DFT results

Ti3P-type Ta₃Si, at 600 kelvin by DFT (r2SCAN) -> frequency below which heat is carried in 100 nm grains (50%) 76 cm-1, frequency below which heat is carried in 100 nm grains (90%) 136 cm-1
non-crystalline silicon-tellurium-sulfur (46 at.% Si, 31 at.% Te and 23 at.% S) by r2SCAN+rVV10 (remark: a learned potential made the glass) -> density 3.40 g/cm³
Si₄C₃Ge [Pmm2], P = 3 GPa by LAK -> volume 12.3 Å³ per atom
Cu₂Si [C2/m] by DFT (r2SCAN) -> field gradient Vzz (Si) -2.57 ×10²¹ V/m², field gradient's asymmetry (Si) 0.23